{"compound": "In₂CoLa₆", "space_group": "#12", "method": "DFT (r2SCAN)", "states at the Fermi level [per eV per atom]": 0.92}
{"compound": "In₂Fe₂O₇", "space_group": "#227", "method": "r2SCAN+U", "states at the Fermi level [per eV per atom]": 0.15}